Computed values

## Hf2NbSn (#123)
r²SCAN results
unscreened Drude ħω_p: 3.95 eV
lowest-energy plasmon: 18.12 eV
solar absorptance of an opaque sample: 46 %
luminous transmittance T_lum for a 10 nm thin film: 24 %
width of the energy range where the principal components of Re ε differ in sign: 0.00 eV
mean interband ε″ (800–2500 nm): 31

## YSc2ZrN4 (#160)
r²SCAN results
unscreened Drude ħω_p: 4.23 eV
minimum unscreened ħω_p over polarizations: 3.05 eV
lowest-energy plasmon: 1.74 eV
interband transition threshold: 0.42 eV
transparency window width above the plasmon energy: 0.68 eV
solar absorptance of an opaque sample: 52 %

## Ta4Ga2CN (P-3m1)
r²SCAN results
unscreened Drude ħω_p: 4.14 eV
minimum unscreened ħω_p over polarizations: 1.95 eV
lowest-energy plasmon: 20.98 eV
solar absorptance of an opaque sample: 46 %
luminous transmittance T_lum for a 10 nm thin film: 20 %
width of the energy range where the principal components of Re ε differ in sign: 0.00 eV

## MgBi2 (#63)
r2SCAN+rVV10 results
unscreened Drude ħω_p: 5.89 eV
minimum unscreened ħω_p over polarizations: 3.65 eV
lowest-energy plasmon: 13.25 eV
−ε′/ε″ (633 nm): 0.68
solar absorptance of an opaque sample: 30 %
luminous transmittance T_lum for a 10 nm thin film: 21 %

## La4Pt5Au2 (#10)
r²SCAN results
unscreened Drude ħω_p: 3.41 eV
minimum unscreened ħω_p over polarizations: 3.26 eV
lowest-energy plasmon: 11.38 eV
solar absorptance of an opaque sample: 49 %
luminous transmittance T_lum for a 10 nm thin film: 39 %
width of the energy range where the principal components of Re ε differ in sign: 0.00 eV

## Ca3Pd2Ge3 (Cmcm)
r²SCAN results
unscreened Drude ħω_p: 3.36 eV
minimum unscreened ħω_p over polarizations: 2.56 eV
lowest-energy plasmon: 13.74 eV
solar absorptance of an opaque sample: 47 %
luminous transmittance T_lum for a 10 nm thin film: 34 %
width of the energy range where the principal components of Re ε differ in sign: 0.00 eV

## Y3Ga (#71)
r²SCAN results
unscreened Drude ħω_p: 3.09 eV
minimum unscreened ħω_p over polarizations: 2.64 eV
lowest-energy plasmon: 12.95 eV
solar absorptance of an opaque sample: 44 %
luminous transmittance T_lum for a 10 nm thin film: 24 %
width of the energy range where the principal components of Re ε differ in sign: 0.00 eV

## ScNb5 (#65)
r²SCAN results
unscreened Drude ħω_p: 5.09 eV
minimum unscreened ħω_p over polarizations: 4.01 eV
lowest-energy plasmon: 10.21 eV
−ε′/ε″ (633 nm): 0.47
solar absorptance of an opaque sample: 32 %
luminous transmittance T_lum for a 10 nm thin film: 26 %

## TiNbRu2 (#225)
r²SCAN results
unscreened Drude ħω_p: 4.84 eV
lowest-energy plasmon: 10.49 eV
solar absorptance of an opaque sample: 42 %
luminous transmittance T_lum for a 10 nm thin film: 12 %
mean interband ε″ (800–2500 nm): 31

## ScMn2Al4 (#139)
r²SCAN results
unscreened Drude ħω_p: 3.03 eV
lowest-energy plasmon: 16.23 eV
solar absorptance of an opaque sample: 46 %
luminous transmittance T_lum for a 10 nm thin film: 27 %
mean interband ε″ (800–2500 nm): 34

## PtB (#139)
r²SCAN results
unscreened Drude ħω_p: 3.56 eV
minimum unscreened ħω_p over polarizations: 2.52 eV
lowest-energy plasmon: 17.89 eV
solar absorptance of an opaque sample: 57 %
luminous transmittance T_lum for a 10 nm thin film: 32 %
width of the energy range where the principal components of Re ε differ in sign: 0.00 eV

## NiRhZn2 (P4/mmm)
r²SCAN results
unscreened Drude ħω_p: 5.31 eV
minimum unscreened ħω_p over polarizations: 5.20 eV
lowest-energy plasmon: 13.49 eV
−ε′/ε″ (633 nm): 0.21
solar absorptance of an opaque sample: 39 %
luminous transmittance T_lum for a 10 nm thin film: 25 %

## CoNi3 (Pmm2)
r²SCAN results
unscreened Drude ħω_p: 6.69 eV
minimum unscreened ħω_p over polarizations: 6.46 eV
−ε′/ε″ (633 nm): 0.59
solar absorptance of an opaque sample: 27 %
luminous transmittance T_lum for a 10 nm thin film: 16 %
width of the energy range where the principal components of Re ε differ in sign: 0.00 eV

## Ag4AuGa4 (I4/mmm)
r²SCAN results
unscreened Drude ħω_p: 6.44 eV
minimum unscreened ħω_p over polarizations: 5.99 eV
lowest-energy plasmon: 10.42 eV
−ε′/ε″ (633 nm): 1.1
solar absorptance of an opaque sample: 20 %
luminous transmittance T_lum for a 10 nm thin film: 16 %

## TaWC (#156)
r²SCAN results
unscreened Drude ħω_p: 5.85 eV
minimum unscreened ħω_p over polarizations: 5.61 eV
lowest-energy plasmon: 23.73 eV
solar absorptance of an opaque sample: 42 %
luminous transmittance T_lum for a 10 nm thin film: 23 %
width of the energy range where the principal components of Re ε differ in sign: 0.00 eV

## Ba2AgGa4Sn3 (#115)
r²SCAN results
unscreened Drude ħω_p: 3.55 eV
minimum unscreened ħω_p over polarizations: 1.54 eV
lowest-energy plasmon: 11.58 eV
−ε′/ε″ (633 nm): 0.02
solar absorptance of an opaque sample: 39 %
luminous transmittance T_lum for a 10 nm thin film: 21 %

## Pd2CuAu4 (#12)
r²SCAN results
unscreened Drude ħω_p: 6.41 eV
minimum unscreened ħω_p over polarizations: 5.69 eV
−ε′/ε″ (633 nm): 0.52
solar absorptance of an opaque sample: 33 %
luminous transmittance T_lum for a 10 nm thin film: 31 %
width of the energy range where the principal components of Re ε differ in sign: 0.00 eV

## Y4AsP3 (Cmmm)
r²SCAN results
unscreened Drude ħω_p: 1.64 eV
lowest-energy plasmon: 10.94 eV
solar absorptance of an opaque sample: 63 %
luminous transmittance T_lum for a 10 nm thin film: 41 %
width of the energy range where the principal components of Re ε differ in sign: 0.00 eV
mean interband ε″ (800–2500 nm): 6.1

## Zr5PdSb3 (#193)
r²SCAN results
unscreened Drude ħω_p: 2.77 eV
minimum unscreened ħω_p over polarizations: 1.91 eV
lowest-energy plasmon: 16.72 eV
solar absorptance of an opaque sample: 46 %
luminous transmittance T_lum for a 10 nm thin film: 28 %
width of the energy range where the principal components of Re ε differ in sign: 0.00 eV

## Mg2AuZn3 (Fmmm)
r²SCAN results
unscreened Drude ħω_p: 7.31 eV
minimum unscreened ħω_p over polarizations: 7.17 eV
lowest-energy plasmon: 10.95 eV
−ε′/ε″ (633 nm): 0.55
solar absorptance of an opaque sample: 22 %
luminous transmittance T_lum for a 10 nm thin film: 18 %

## Y6Au5Zn (#65)
r²SCAN results
unscreened Drude ħω_p: 3.95 eV
minimum unscreened ħω_p over polarizations: 3.87 eV
lowest-energy plasmon: 12.17 eV
−ε′/ε″ (633 nm): 0.30
solar absorptance of an opaque sample: 40 %
luminous transmittance T_lum for a 10 nm thin film: 45 %

## Sr2Ag5Al3 (Ibam)
r²SCAN results
unscreened Drude ħω_p: 3.40 eV
minimum unscreened ħω_p over polarizations: 2.78 eV
lowest-energy plasmon: 9.23 eV
−ε′/ε″ (633 nm): 0.73
solar absorptance of an opaque sample: 31 %
luminous transmittance T_lum for a 10 nm thin film: 29 %

## MgCo2Si (P4/mmm)
r²SCAN results
unscreened Drude ħω_p: 4.10 eV
minimum unscreened ħω_p over polarizations: 3.90 eV
lowest-energy plasmon: 19.04 eV
−ε′/ε″ (633 nm): 0.08
solar absorptance of an opaque sample: 46 %
luminous transmittance T_lum for a 10 nm thin film: 27 %

## Zr4Ti3 (P63/m)
r²SCAN results
unscreened Drude ħω_p: 2.56 eV
minimum unscreened ħω_p over polarizations: 2.18 eV
lowest-energy plasmon: 9.39 eV
−ε′/ε″ (633 nm): 0.05
solar absorptance of an opaque sample: 37 %
luminous transmittance T_lum for a 10 nm thin film: 16 %

## Heusler Co2NbGa
r²SCAN results
unscreened Drude ħω_p: 3.10 eV
lowest-energy plasmon: 17.21 eV
solar absorptance of an opaque sample: 49 %
luminous transmittance T_lum for a 10 nm thin film: 11 %
mean interband ε″ (800–2500 nm): 12

## Pd3PtGe (#12)
r²SCAN results
unscreened Drude ħω_p: 4.66 eV
minimum unscreened ħω_p over polarizations: 3.72 eV
−ε′/ε″ (633 nm): 0.43
solar absorptance of an opaque sample: 35 %
luminous transmittance T_lum for a 10 nm thin film: 26 %
width of the energy range where the principal components of Re ε differ in sign: 0.00 eV

## BaCu3 (#59)
r²SCAN results
unscreened Drude ħω_p: 4.12 eV
minimum unscreened ħω_p over polarizations: 2.25 eV
lowest-energy plasmon: 7.09 eV
−ε′/ε″ (633 nm): 0.83
solar absorptance of an opaque sample: 38 %
luminous transmittance T_lum for a 10 nm thin film: 42 %

## In6SnBi2 (#38)
r2SCAN+rVV10 results
unscreened Drude ħω_p: 4.84 eV
minimum unscreened ħω_p over polarizations: 4.66 eV
lowest-energy plasmon: 11.49 eV
−ε′/ε″ (633 nm): 0.73
solar absorptance of an opaque sample: 23 %
luminous transmittance T_lum for a 10 nm thin film: 12 %

## TiCu3Zn (Cmcm)
r²SCAN results
unscreened Drude ħω_p: 3.58 eV
minimum unscreened ħω_p over polarizations: 2.51 eV
lowest-energy plasmon: 13.63 eV
solar absorptance of an opaque sample: 46 %
luminous transmittance T_lum for a 10 nm thin film: 30 %
width of the energy range where the principal components of Re ε differ in sign: 0.00 eV

## MgZn10In (Pmmm)
r²SCAN results
unscreened Drude ħω_p: 7.32 eV
minimum unscreened ħω_p over polarizations: 7.06 eV
lowest-energy plasmon: 11.69 eV
−ε′/ε″ (633 nm): 1.1
solar absorptance of an opaque sample: 16 %
luminous transmittance T_lum for a 10 nm thin film: 12 %

## MgPtAl2 (Cmcm)
r²SCAN results
unscreened Drude ħω_p: 6.15 eV
minimum unscreened ħω_p over polarizations: 4.38 eV
lowest-energy plasmon: 17.61 eV
−ε′/ε″ (633 nm): 0.89
solar absorptance of an opaque sample: 33 %
luminous transmittance T_lum for a 10 nm thin film: 39 %

## Ba2RhAgIn6 (#164)
r²SCAN results
unscreened Drude ħω_p: 3.90 eV
minimum unscreened ħω_p over polarizations: 3.22 eV
lowest-energy plasmon: 10.47 eV
−ε′/ε″ (633 nm): 0.16
solar absorptance of an opaque sample: 40 %
luminous transmittance T_lum for a 10 nm thin film: 31 %